Crystal & Space group & Theory & k (film, λ = 248 nm) & Film RI at 248 nm \\
\hline
cubic Co3RuN4 & #215 & r2SCAN, with independent particles & 1.71 & 1.17 \\
2H-LiNbS2 & - & r2SCAN with the gap of HSE06, with independent particles & 1.42 & 3.44 \\